Simulation summary

hexagonal Co12Mo2WNb (P-6m2); PET-OMat-S (machine-learned potential); cell volume 185.9 Å³; number of formula units Z 1; volume per atom 11.62 Å³